DFT results

CrUS<sub>4</sub> (chromium uranium sulfide) [P2/m, #10] | r²SCAN+rVV10 | hole mass within layers 13 m_e | hole density of states mass 11 m_e | effective density of valence states at 300 K 9.4e+20 per cm³ | distance to the next valence band of its spin 0.28 eV | distance to the valence top of the other spin 0.31 eV
AgP<sub>2</sub>Se<sub>6</sub>V [P1, #1] | r²SCAN+rVV10 | hole mass within layers 1.1 m_e | hole density of states mass 1.3 m_e | effective density of valence states at 300 K 3.7e+19 per cm³ | distance to the next valence band of its spin 0.24 eV | distance to the valence top of the other spin 0.14 eV
CoMnO4 [Pmc21] | r²SCAN+U+rVV10 | hole mass within layers 3.7 m_e | hole density of states mass 6.4 m_e | effective density of valence states at 300 K 4e+20 per cm³ | distance to the next valence band of its spin 0.03 eV | distance to the valence top of the other spin 0.14 eV
CrIS [Pmmn, #59] | r²SCAN+rVV10 | hole mass within layers 1.2 m_e | hole density of states mass 1.4 m_e | effective density of valence states at 300 K 4e+19 per cm³ | distance to the next valence band of its spin 0.03 eV | distance to the valence top of the other spin 0.19 eV
CrCsF<sub>6</sub>H<sub>2</sub> [C2/c, #15] | r²SCAN+U+rVV10 | hole mass within layers 10 m_e | hole density of states mass 9.0 m_e | effective density of valence states at 300 K 6.7e+20 per cm³ | distance to the next valence band of its spin 0.00 eV | distance to the valence top of the other spin 2.06 eV